[r²SCAN+rVV10] VMo₂Te₄Se₂ in P3m1, #156: site-projected magnetic moment of V = 1.19 μ_B
[r²SCAN] Y₃Sc in Pmmn, #59: site-projected magnetic moment of Sc = 0.59 μ_B
[r²SCAN] Ce2Fe17H3 in R-3m: site-projected magnetic moment of Ce = -0.94 μ_B
[r²SCAN] Gd₃Rh₂Cd₃ in P6̄2m, #189: site-projected magnetic moment of Gd = 7.14 μ_B, site-projected magnetic moment of Rh = -0.08 μ_B, site-projected magnetic moment of Cd = 0.04 μ_B